silicon (Si), pair made of a P substitutional and a C interstitial defect (P_Si–C_i)
functional: HSE06
net spin moment (charge +1): 0 μB
net spin moment (charge 0): 1 μB
net spin moment (charge -1): 0 μB

cadmium telluride (CdTe), pair made of a H interstitial defect and a H interstitial defect (H_i–H_i)
functional: HSE06
net spin moment (charge 0): 0 μB

low quartz (silicon dioxide), pair made of O-site F and Si-site Zr (FO–ZrSi)
functional: HSE06
net spin moment (charge +1): 0 μB
net spin moment (charge -1): 0 μB

baddeleyite (zirconium dioxide), pair made of Zr-site Nb and a F interstitial defect (Nb_Zr–F_i)
functional: HSE06
remark: Nb_Zr–F_i can rearrange into a lower defect
net spin moment (charge +1): 1 μB
net spin moment (charge 0): 0 μB
net spin moment (charge -1): 1 μB
net spin moment (charge -2): 2 μB

hexagonal lanthana (P-3m1, #164), pair made of O-site N and La-site Sr (NO–SrLa)
functional: HSE06
net spin moment (charge +3): 1 μB
net spin moment (charge -1): 1 μB
net spin moment (charge -2): 0 μB

wurtzite GaN (P63mc), As on N's site next to a vacancy of N
functional: HSE06
net spin moment (charge +3): 0 μB
net spin moment (charge +1): 0 μB
net spin moment (charge 0): 1 μB
net spin moment (charge -1): 0 μB

hafnium orthosilicate (HfSiO4) (I41/amd, #141), pair made of O-site F and O-site N (FO–NO)
functional: HSE06
remark: F_O–N_O(+5) may not be converged; the host may rearrange around F_O–N_O(+5)
net spin moment (charge +5): 1 μB

4H-silicon carbide, Si-site Mg (MgSi)
functional: HSE06
net spin moment (charge +1): 3 μB
net spin moment (charge 0): 2 μB
net spin moment (charge -1): 1 μB
net spin moment (charge -2): 0 μB

cubic diamond (carbon), pair made of a P substitutional and a single vacancy (PC–VC)
functional: HSE06
net spin moment (charge +1): 2 μB
net spin moment (charge 0): 1 μB
net spin moment (charge -1): 0 μB

HZO (HfZrO4) (Pc, #7), pair made of Hf-site Si and an O monovacancy (SiHf–VO), chemically ordered alloy
functional: HSE06
net spin moment (charge +2): 0 μB
net spin moment (charge 0): 0 μB
net spin moment (charge -1): 1 μB
net spin moment (charge -2): 0 μB

β-silicon nitride, pair made of Si-site B and Si-site P (BSi–PSi)
functional: HSE06
remark: some electrons of B_Si–P_Si(-4) may be the host's own; B_Si–P_Si(-4) may not be converged
net spin moment (charge -4): 0 μB

HfO2 (Pca21), La on Hf's site next to Ta on Hf's site
functional: HSE06
remark: the host may rearrange around La_Hf–Ta_Hf(+2); another spin is within 0.1 eV
net spin moment (charge +2): 2 μB